Computed values

ThIr2Si2 (P4/nmm) was studied in r2SCAN, where its compression modulus equals 204 GPa. Within r2SCAN+rVV10, I-42m Cu2HgGeS4(001) on Pm-3m SrTiO3(100) is found to have a work of interfacial separation of 0.87 J/m^2, a minimum atom–atom distance between film and substrate of 1.93 Å and an interfacial dipole shift of -0.21 eV. Within r2SCAN+U, monoclinic MnInF5 (C2/c, monoclinic) is found to have an average partial charge on manganese by Bader partitioning of 1.69 e, an average partial charge on indium by Bader partitioning of 2.22 e and an average partial charge on fluorine by Bader partitioning of -0.78 e. Within r2SCAN, ScWRu2 (P4/mmm) is found to have a NN W–Ru separation of 2.68 Å and a NN Sc–Ru separation of 2.75 Å. monoclinic Sn4SiTe6 (Cc, monoclinic) was studied in r2SCAN+rVV10, where its 5p orbital population per Te atom (occupied states) equals 4.3 and its tellurium 5p band centre (filled states only, valence band top at zero) equals -2.77 eV. Within HSE06, hexagonal AlCu (P6/mmm, hexagonal) (+1.2% uniaxial strain along [1-100]) (remark: doubtful: differences from other cells or methods may come from unequal k-meshes, smearings or other settings; without LO-TO splitting) is found to have a highest optical phonon frequency at Γ of 344 cm-1. LiMnVO4 (Cmcm) (temperature: 300, mass of: Li, mass: 63.5) was studied in Boltzmann equation in PET-OMat, on a structure that the potential relaxed and DFT didn't, with Li's mass set to 63.5, where its MLIP-BTE ⟨κ_l⟩ at 300 K with one element assigned a different mass equals 2.71 W/(m·K), its lattice thermal conductivity along the most conductive direction at 300 K from the Boltzmann transport equation (machine-learned potential, atomic mass of one element changed) equals 3.14 W/(m·K), its lattice thermal conductivity along the least conductive direction at 300 K (BTE, machine-learned potential, atomic mass of one element changed) equals 2.07 W/(m·K), its κ_L,max/κ_L,min at 300 K with the mass of one element altered (MLIP, BTE) equals 1.52, its directionally averaged lattice thermal conductivity of the isotopically pure crystal at 300 K from the Boltzmann transport equation using a machine-learned interatomic potential, with a modified mass for one element equals 2.75 W/(m·K) and its mean relative phonon linewidth at 300 K (BTE, machine-learning potential, one element's mass changed) equals 5.42 %. Within HSE06, tetragonal CuHg2BSe4 (I-4, tetragonal) is found to have a ΔH_f of -0.25 eV/atom. Within r2SCAN+rVV10, a bilayer of CaMgP2Se6 (remark: this method failed a lab check: work of separation) is found to have an interlayer separation energy of 0.222 J/m^2. monoclinic CuCdGaS3 (Cm, monoclinic) (+3% biaxial strain in the (001) plane) was studied in r2SCAN, where its lowest zone-center optical phonon frequency (negative if imaginary) equals 60.83 cm-1. monoclinic Cs2H2F (C2/m, monoclinic) was studied in HSE06, where its calculated min. direct gap equals 3.55 eV and its calculated E_gap with SO coupling equals 3.29 eV. tetragonal HgCdS2 (P-4m2, tetragonal) was studied in HSE06, where its calculated min. direct gap equals 1.22 eV. Within r2SCAN+rVV10, tetragonal Ag2CuSiTe4 (I-4, tetragonal) (remark: metallic, and in good metals electrons carry most of the heat) is found to have a bulk-to-shear modulus ratio of 4.88, a longitudinal speed of sound of 3.39 km s⁻¹, a transverse sound velocity of 1.36 km s⁻¹, a mean sound speed of 1.54 km s⁻¹, a Debye temperature of 151 K and a minimum lattice thermal conductivity of 0.37 W/(m·K). Within r2SCAN, orthorhombic Cu3RhF8 (C222, orthorhombic) is found to have a magnetization of 0.15 T and a P(E_F) of -100 %. tetragonal NaAuGa3 (I4mm, tetragonal) was studied in r2SCAN, where its unscreened plasma energy of the conduction electrons equals 6.63 eV, its unscreened plasma energy (minimum over polarisation directions) equals 6.56 eV, its position of the lowest plasmon resonance equals 12.38 eV, its negative of the ratio of the real to the imaginary part of the permittivity at 633 nm equals 0.79, its absorptance averaged over the solar spectrum in the opaque limit equals 30 % and its luminous transmittance T_lum for a 10 nm thin film equals 26 %. hexagonal CaZn2 (P63/mmc, hexagonal) was studied in r2SCAN, where its imaginary part of the interband dielectric function at 3 eV equals 5.2 and its imaginary part of the interband dielectric function at 5 eV equals 5.9. Within r2SCAN, orthorhombic Sr3Ag4Au4 (Immm, orthorhombic) is found to have an imaginary part of the interband dielectric function at 0.5 eV of 60, an imaginary part of the interband dielectric function at 0.75 eV of 39, an imaginary part of the interband dielectric function at 1 eV of 26, an imaginary part of the interband dielectric function at 1.25 eV of 17, an imaginary part of the interband dielectric function at 1.5 eV of 13 and an imaginary part of the interband dielectric function at 2 eV of 8.7. Within r2SCAN+U, rhombohedral MgNi4O8 (R-3m, rhombohedral) is found to have a maximum local spin magnetic moment μ_spin within a sphere of 1.71 μB. ScCrNbO6 (P-31c) was studied in r2SCAN+U, where its depth of the opposite-spin VBM below the overall VBM equals 0.71 eV and its absolute difference between majority- and minority-spin CBM energies equals 1.84 eV. Within r2SCAN, hexagonal TlLaO3 (P63cm, hexagonal) is found to have a crystal density of 7.84 g/cm3, an energy relative to competing phases of -34 meV/atom and a crystal binding energy relative to isolated atoms of 5.17 eV/atom. Within r2SCAN+rVV10 with HSE06 band edges, a substitutional Dy impurity at the Cd site in orthorhombic Cd3SeS2 (Fdd2, orthorhombic) (site 16b at 0.0 0.25 0, in the growth that favours it most) is found to have a formation energy for E_F in the middle of the band gap of 0.43 eV. Within r2SCAN+rVV10, the triclinic C10H12Br10S8(001) surface (P-1, triclinic) (terminated by H over H and C) is found to have a direction-averaged surface stress (tensile positive) of 0.0 N/m. Within r2SCAN, Sr2CoOsO6 (I4/m) is found to have a N(E) within ~0.4 eV of E_F of 0.546 states/eV per atom, a spin polarisation in the vicinity of the Fermi level of 23.21 % and a largest local magnetic moment (spin contribution) of 2.788 μB. Within r2SCAN, monoclinic BaW2O6 (C2/m, monoclinic) is found to have a lowest zone-center optical phonon frequency (negative if imaginary) of 82.87 cm-1. Within r2SCAN, amorphous Ge31S38Te31 (remark: a learned potential made the glass) is found to have a static dielectric constant of 13.906. Within WC, hexagonal Ta2TiB6 (P6/mmm, hexagonal) is found to have an atomic volume of 8.9 Å3/atom. Within r2SCAN, Na3PaO4 (Fmmm) is found to have a shear modulus of 47.2 GPa, an elastic modulus (E) of 116 GPa, a lateral contraction ratio ν of 0.23, a crystal density of 5.59 g/cm3, a K of 66.6 GPa and an A^U of 0.50. Within r2SCAN, monoclinic CaHf5Pd (P21/m, monoclinic) is found to have an atomic volume of 22.9 Å3/atom. monoclinic Sr2MgAg2 (C2/m, monoclinic) was studied in r2SCAN (remark: metallic, and in good metals electrons carry most of the heat), where its bulk-to-shear modulus ratio equals 2.51, its longitudinal speed of sound equals 3.17 km s⁻¹, its transverse sound velocity equals 1.62 km s⁻¹, its mean sound speed equals 1.81 km s⁻¹, its Debye temperature equals 174 K and its minimum lattice thermal conductivity equals 0.37 W/(m·K). monoclinic Ba8PtAgAu2 (P2/m, monoclinic) was studied in r2SCAN, where its 5d orbital population per Au atom (occupied states) equals 9.8 and its mean energy of the filled gold 5d states measured from the Fermi level equals -4.86 eV. Within HSE06, HfFeIrTl (F-43m) is found to have a lowest zone-center optical phonon frequency (negative if imaginary) of 142.8 cm-1. The 119Sn nuclear gamma resonance (NGR) spectrum of hexagonal Hf2Fe3Sn (P63/mmc, hexagonal) was studied in r2SCAN, where its isomeric shift of Sn referred to CaSnO3 or SnO2 equals 1.41 mm/s and its (V_xx − V_yy)/V_zz at the Sn site equals 0.00.